Simulation summary

## SnPdS4 (space group P2/m)
r2SCAN+rVV10 results
cell volume (6 atoms): 123.7 Å³

## 1T-SnSe2
PBE+D3 results
cell volume: 79.64 Å³
number of formula units Z: 1
volume per atom: 26.55 Å³

## corundum-type In2O3 (space group R-3c)
DFT (PBE) results
conventional cell volume (hexagonal axes): 397.3 Å³
number of formula units Z: 6

## In2Au2CuAg3 (space group Pmm2)
PET-OMat-S (machine-learned potential) results
unit cell volume (Z = 1): 150.8 Å³

## wurtzite-kesterite ZnCu2SiS4
PET-MAD-S 1.6+D3(BJ) (machine-learned potential) results
unit cell volume: 282.2 Å³
number of atoms in the cell: 16

## TaS (space group I4_1md)
optB86b-vdW results
unit-cell volume (Z = 4): 122.8 Å³

## CoSi (space group Pnma)
PET-OMat-S (machine-learned potential) results
conventional cell volume (Z = 4): 93.59 Å³

## Sn4AgNi2 (space group R-3m)
r2SCAN meta-GGA results
unit-cell volume (hexagonal axes, Z = 3): 416.4 Å³

## B2 ZnAu
DFT (PBEsol) results
unit-cell volume: 30.63 Å³
number of formula units Z: 1

## V5Ge3 (space group I4/mcm)
r2SCAN meta-GGA results
unit-cell volume: 446.7 Å³
number of atoms in the cell: 32

## ZnAg6V6 (space group R-3m)
DFT (PBE) results
volume of the unit cell (hexagonal axes, 39 atoms): 657.2 Å³

## SiWO4 (space group Cmmm)
DFT-LDA results
unit-cell volume (Z = 2): 110.7 Å³

## AuRh4Ca2Sb3 (space group P-4m2)
r2SCAN meta-GGA results
unit cell volume (Z = 1): 206.7 Å³

## Ga2AsP (space group Cm)
PET-OMAD-S (machine-learned potential) results
cell volume: 512.1 Å³
number of formula units Z: 6
volume per atom: 21.34 Å³

## TiRb4O4 (space group C2/c)
r2SCAN meta-GGA results
unit cell volume: 783.4 Å³
number of atoms in the cell: 36

## LiNa2N9 (space group C2/m)
SevenNet-l3i5 (machine-learned potential) results
unit cell volume: 331.9 Å³
number of formula units Z: 2

## GeSi11C2 (space group R3m)
PET-OMat-S (machine-learned potential) results
unit cell volume (hexagonal axes): 738.6 Å³
number of formula units Z: 3
volume per atom: 17.58 Å³

## CdSbTe3 (space group C2/m)
optB88-vdW results
cell volume V: 718.2 Å³
number of atoms in the cell: 20

## SnAuRbTe3 (space group P4cc)
r2SCAN+rVV10 results
conventional cell volume: 1710 Å³
number of formula units Z: 8

## Al2Ru (space group I4/mmm)
DFT (PBEsol) results
unit-cell volume: 82.42 Å³
number of formula units Z: 2

## NbCu2Cl7 (space group P1)
r2SCAN+D4 results
unit cell volume: 228.5 Å³
number of atoms in the cell: 10
volume per atom: 22.85 Å³

## GaZr4Si (space group I422)
DFT (PBEsol) results
volume of the conventional unit cell (Z = 2): 231.3 Å³

## Ba16Ru3O20 (space group Immm)
r2SCAN meta-GGA results
volume of the unit cell (Z = 2): 1500 Å³

## BaNaP (space group F-43m)
r2SCAN meta-GGA results
unit cell volume: 393.1 Å³
number of atoms in the cell: 12
volume per atom: 32.76 Å³

## CuAu-ordered GaAlAs2 (space group P-4m2)
DFT-LDA results
cell volume: 89.21 Å³
number of formula units Z: 1
volume per atom: 22.30 Å³

## MgCd2As2 (space group P-3m1)
r2SCAN meta-GGA results
volume of the unit cell (5 atoms): 111.5 Å³

## CaCu5-type Pt5Nd
r2SCAN meta-GGA results
unit cell volume (Z = 1): 110.5 Å³

## SnGaInLa (space group Pmmm)
PET-OMAD-S (machine-learned potential) results
cell volume: 97.56 Å³
number of formula units Z: 1
volume per atom: 24.39 Å³

## CuFr2Cl5 (space group I4mm)
r2SCAN+rVV10 results
volume of the conventional unit cell: 523.5 Å³
number of formula units Z: 2

## Sc3Gd3TeO12 (space group R3)
r2SCAN meta-GGA results
unit cell volume (hexagonal axes, Z = 3): 727.1 Å³
volume per atom: 12.76 Å³

## PdNi (space group C2/m)
DFT (PBEsol) results
cell volume (8 atoms): 100.9 Å³
volume per atom: 12.61 Å³

## CuMg2AlSe4 (space group I-4)
r2SCAN meta-GGA results
cell volume V: 380.6 Å³
number of formula units Z: 2